First-principles data

CsCoO2 (space group I-42d) / r2SCAN linear response / magnon bandwidth from linear-response theory: 142 meV / paramagnetic Curie temperature θ_p from linear-response theory: -771 K / spin-wave velocity (linear response): 50.0 km s⁻¹ / T_N^MFA (linear response): 929 K
KCoS2 (space group I-42d, No. 122) / r2SCAN linear response / magnon bandwidth from linear-response theory: 126 meV / paramagnetic Curie temperature θ_p from linear-response theory: -796 K / spin-wave velocity (linear response): 56.7 km s⁻¹ / T_N^MFA (linear response): 463 K
SrCu2O3 (space group Cmmm, No. 65) / r2SCAN linear response / magnon bandwidth from linear-response theory: 424 meV / paramagnetic Curie temperature θ_p from linear-response theory: -304 K / spin-wave velocity (linear response): 223.5 km s⁻¹
K2CuCd2O2(CO3)2 (space group Cmce, No. 64) / r2SCAN linear response / magnon bandwidth from linear-response theory: 525 meV / paramagnetic Curie temperature θ_p from linear-response theory: -322 K / spin-wave velocity (linear response): 166.9 km s⁻¹